First-principles data

La2RhPd3Ge4 [P-4m2] was studied in r2SCAN meta-GGA, where its interband imaginary permittivity ε″ at 0.5 eV equals 68, its interband imaginary permittivity ε″ at 0.75 eV equals 48, its interband imaginary permittivity ε″ at 1 eV equals 28, its interband imaginary permittivity ε″ at 1.25 eV equals 22, its interband imaginary permittivity ε″ at 1.5 eV equals 18 and its interband imaginary permittivity ε″ at 2 eV equals 13. Sc2Co3Pt [P63/mmc] was studied in r2SCAN meta-GGA, where its interband imaginary permittivity ε″ at 3 eV equals 15 and its interband imaginary permittivity ε″ at 5 eV equals 7.9. Within r2SCAN meta-GGA, tetragonal Sc2IrSi2 [P4/mbm] is found to have an interband imaginary permittivity ε″ at 0.5 eV of 33, an interband imaginary permittivity ε″ at 0.75 eV of 23, an interband imaginary permittivity ε″ at 1 eV of 15, an interband imaginary permittivity ε″ at 1.25 eV of 12, an interband imaginary permittivity ε″ at 1.5 eV of 11 and an interband imaginary permittivity ε″ at 2 eV of 15. Within r2SCAN meta-GGA, Y6Zn5Ga [Cmmm] is found to have an interband imaginary permittivity ε″ at 3 eV of 14 and an interband imaginary permittivity ε″ at 5 eV of 5.0. Pd3P [Pnma] was studied in r2SCAN meta-GGA, where its interband imaginary permittivity ε″ at 0.5 eV equals 66, its interband imaginary permittivity ε″ at 0.75 eV equals 42, its interband imaginary permittivity ε″ at 1 eV equals 31, its interband imaginary permittivity ε″ at 1.25 eV equals 29, its interband imaginary permittivity ε″ at 1.5 eV equals 28 and its interband imaginary permittivity ε″ at 2 eV equals 17. Within r2SCAN meta-GGA, Sr2GaSi2 [C2/m] is found to have an interband imaginary permittivity ε″ at 3 eV of 13 and an interband imaginary permittivity ε″ at 5 eV of 7.0. Within r2SCAN meta-GGA, cubic Au4Sn3 [I-43d] is found to have an interband imaginary permittivity ε″ at 3 eV of 7.9 and an interband imaginary permittivity ε″ at 5 eV of 3.5. Within r2SCAN meta-GGA, hexagonal LuAuGe [P63mc] is found to have an interband imaginary permittivity ε″ at 0.5 eV of 12, an interband imaginary permittivity ε″ at 0.75 eV of 16, an interband imaginary permittivity ε″ at 1 eV of 13, an interband imaginary permittivity ε″ at 1.25 eV of 13, an interband imaginary permittivity ε″ at 1.5 eV of 15 and an interband imaginary permittivity ε″ at 2 eV of 24. orthorhombic Sr2IrZn [Amm2] was studied in r2SCAN meta-GGA, where its interband imaginary permittivity ε″ at 3 eV equals 9.0 and its interband imaginary permittivity ε″ at 5 eV equals 3.0. hexagonal SrZn3Al2 [P6/mmm] was studied in r2SCAN meta-GGA, where its interband imaginary permittivity ε″ at 3 eV equals 13 and its interband imaginary permittivity ε″ at 5 eV equals 3.7. tetragonal SrCa2MgRh [P4/mmm] was studied in r2SCAN meta-GGA, where its interband imaginary permittivity ε″ at 0.5 eV equals 36, its interband imaginary permittivity ε″ at 0.75 eV equals 34, its interband imaginary permittivity ε″ at 1 eV equals 20, its interband imaginary permittivity ε″ at 1.25 eV equals 14, its interband imaginary permittivity ε″ at 1.5 eV equals 12 and its interband imaginary permittivity ε″ at 2 eV equals 9.6. monoclinic Sc6SnSe3S2 [C2/m] was studied in r2SCAN meta-GGA, where its interband imaginary permittivity ε″ at 0.5 eV equals 78, its interband imaginary permittivity ε″ at 0.75 eV equals 29, its interband imaginary permittivity ε″ at 1 eV equals 20, its interband imaginary permittivity ε″ at 1.25 eV equals 14, its interband imaginary permittivity ε″ at 1.5 eV equals 11 and its interband imaginary permittivity ε″ at 2 eV equals 9.2. tetragonal LaPtP [I41md] was studied in r2SCAN meta-GGA, where its interband imaginary permittivity ε″ at 0.5 eV equals 14, its interband imaginary permittivity ε″ at 0.75 eV equals 9.4, its interband imaginary permittivity ε″ at 1 eV equals 13, its interband imaginary permittivity ε″ at 1.25 eV equals 19, its interband imaginary permittivity ε″ at 1.5 eV equals 25 and its interband imaginary permittivity ε″ at 2 eV equals 11. ScHfPd2 [P4/mmm] was studied in r2SCAN meta-GGA, where its interband imaginary permittivity ε″ at 0.5 eV equals 48, its interband imaginary permittivity ε″ at 0.75 eV equals 22, its interband imaginary permittivity ε″ at 1 eV equals 14, its interband imaginary permittivity ε″ at 1.25 eV equals 13, its interband imaginary permittivity ε″ at 1.5 eV equals 9.0 and its interband imaginary permittivity ε″ at 2 eV equals 6.1. orthorhombic Sr2CaCu4O8 [Cmmm] was studied in r2SCAN meta-GGA, where its interband imaginary permittivity ε″ at 3 eV equals 2.9 and its interband imaginary permittivity ε″ at 5 eV equals 1.5. orthorhombic MgAgAl2 [Cmcm] was studied in r2SCAN meta-GGA, where its interband imaginary permittivity ε″ at 0.5 eV equals 23, its interband imaginary permittivity ε″ at 0.75 eV equals 32, its interband imaginary permittivity ε″ at 1 eV equals 44, its interband imaginary permittivity ε″ at 1.25 eV equals 29, its interband imaginary permittivity ε″ at 1.5 eV equals 28 and its interband imaginary permittivity ε″ at 2 eV equals 30.